crystal & space group & method & volume [Å³/atom] \\
\hline
TaNCl & P21/m & r²SCAN+rVV10 & 17 \\